First-principles data

Compound & Symmetry & Functional & Remark & Result \\
\hline
cubic BAs & F-43m & MACE-MPA-0 (machine-learned potential) & - & unit cell volume (8 atoms) 111.0 Å³ \\
tetragonal LiNSr & I4mm & SCAN & - & unit cell volume 95.31 Å³; number of atoms in the cell 6; volume per atom 15.89 Å³ \\
monoclinic HfP$_6$Sc$_3$Zr$_2$ & C2/m & HSEsol & - & unit cell volume (24 atoms) 428.8 Å³; volume per atom 17.87 Å³ \\
ThAu2Ge2 & P4/nmm & SevenNet-0 (machine-learned potential) & doubtful: it relaxed to a cell whose proportions differ from the given one's by over 8% & unit cell volume 210.5 Å³; number of atoms in the cell 10; volume per atom 21.05 Å³ \\
tetragonal Ba$_3$S$_7$Sn$_2$ & I4/mmm & PET-OMat-S (machine-learned potential) & - & unit cell volume 658.2 Å³; number of formula units Z 2 \\
monoclinic IrNi$_5$ & C2/m & MACE-MPA-0 (machine-learned potential) & - & unit cell volume 139.6 Å³; number of formula units Z 2 \\
tetragonal BaP$_2$V$_2$ & I4/mmm & DFT-LDA & - & unit cell volume (10 atoms) 185.5 Å³ \\
trigonal FeNb$_2$ & P-3m1 & DFT-LDA & - & unit cell volume 87.58 Å³; number of atoms in the cell 6 \\